1. CdAu3 in Pm-3m, cubic: r2SCAN+rVV10+SOC cell volume 70.26 Å³, number of atoms in the cell 4